r2SCAN with HSE06's shift predicts that amorphous indium gallium zirconium oxide (In0.77Ga0.14Zr0.09O1.545) (remark: a learned potential made the glass) has a refractive index at 633 nm of 2.094.